Calculated properties

Zr4Ti5As2 [Pbam] by DFT-LDA -> crystallographic density D_x 6.46 g/cm3, decomposition energy (negative if stable) 48 meV/atom, density of states at the Fermi level 1.20 per eV per atom
La2Pd3ZnAl4 [P-4m2] by r²SCAN -> DOS at the Fermi level 0.77 per eV per atom
ordered Ga0.2Al0.8P0.2As0.8 [P1], point defect S_As (site 4 of 4), 1 in 12 by AM05 -> calculated widest gap in the density of states around E_F 1.239 eV, calculated energy gap between occupied and unoccupied states 0.000 eV
P-31m Li2ZrF6(10-10) on P3221 SiO2(10-11), fit 2 by r2SCAN+rVV10 with HSE06 band edges -> VBO (Li2ZrF6 − SiO2) -1.11 eV, CBO (Li2ZrF6 − SiO2) 0.0134 eV
ordered SrCuAs0.5P0.5 [P-6m2] by HSE -> calculated direct band gap 0.96 eV, calculated electronic band gap E_g with SOC included 0.37 eV, calculated E_g^dir (with SOC) 0.93 eV
LiTi2S4 [C2/m] by r2SCAN+rVV10 -> mean atomic volume 17.6 Å3/atom
Ba2CuZn7 [P-4m2], point defect Ga_Zn (site 2 of 5), 7.14% Ga by r²SCAN (remark: doubtful: the k-mesh, or the interpolation on it, may be too coarse) -> lattice parameter along the a axis 4.502 Å, lattice constant c 10.64 Å, mean dopant-site bond length (CN = 4) 2.610 Å, change in average atomic volume -0.805 %
copper arsenate [P-1] by r²SCAN -> mean atoms-in-molecules (AIM) basin volume for Cu 10.7 Å^3, mean atoms-in-molecules (AIM) basin volume for As 7.5 Å^3, mean atoms-in-molecules (AIM) basin volume for O 13.4 Å^3
C6H6CdN10O2S [P-1], (101) surface plane, NS termination above N by r2SCAN+rVV10 -> lowest empty surface level below the bottom of the conduction band 0.86 eV, mean of the two principal surface stresses (tension positive) 0.2 N/m
TiPtCuAl [F-43m], point defect H_i (q = 0), 32-atom cell by vdW-DF3-opt1 -> D(E) averaged from about 0.4 eV below to about 0.4 eV above E_F 0.379 states/eV per atom
Rb2Ir3NbO12 [C2] by r²SCAN -> magnitude of C_Q(Nb) 31.9 MHz, highest ν_NQR(Nb) 5.23 MHz
WRuNi2 [I-4m2], (100) surface, 5.5 Å film by HSE (remark: doubtful: it includes the strain energy of another functional's geometry) -> surface energy σ 3.16 J/m^2
RbGaTe2 [I4/mcm] by GGA-PBEsol (remark: without LO-TO splitting) -> highest optical phonon frequency at Γ 222 cm-1
CdSnSbP [Cc] by r2SCAN+rVV10 -> elastic shear modulus 25 GPa, Young's modulus 65 GPa
LaPdGaSn [R3m], on the lattice of LaPdGaAl by HSE -> D(E) averaged from about 0.2 eV below to about 0.2 eV above E_F 0.390 states/eV per atom, mean magnitude of the group velocity on the Fermi surface 6.753 10⁵ m/s
InSe(0001) [P-6m2]/Bi2O2S(021) junction by r2SCAN+rVV10 -> work of separation (WoS) 0.26 J/m^2, smallest cross-interface atomic separation 3.40 Å, interface dipole -0.11 eV
Co3Pd5 [P4/mmm] by r2SCAN with spin–orbit coupling -> spin-only magnetisation 0.84 T
TiW3 [Fm-3m] by r²SCAN -> one-dimensional r.m.s. amplitude of vibration of titanium atoms at 0 K 0.038 Å, one-dimensional r.m.s. amplitude of vibration of tungsten atoms at 0 K 0.026 Å
Ni3Li [Pmm2] by WC -> magnetic moment per atom 0.32 μB/atom
Ca2Pd2Si [C2/c] by r²SCAN -> ħω_p 3.42 eV, r.m.s. Fermi speed 4.29 ×10⁵ m/s, product of resistivity and mean free path 19.9 ×10⁻¹⁶ Ω m², minimum plasma frequency 2.01 eV, maximum plasma energy ħω_p 5.16 eV, figure of merit ρλ along the optimal transport axis 9.72 ×10⁻¹⁶ Ω m²
Ba2Pd(AsO4)2 [C2/m] by r2SCAN+rVV10 -> magnetic moment per atom 0.00 μB/atom
Ga3AsTeSe2 [Cm] by HSE -> calculated energy gap 0.92 eV
LaCo [P63/mmc] by HSE (remark: doubtful: it includes the strain energy of another functional's geometry) -> E_form -0.10 eV per atom
amorphous ZrHfLaOx (Zr:Hf:La = 58:27:15) by r2SCAN+rVV10 (remark: a learned potential made the glass) -> mass density ρ_m 6.69 g/cm3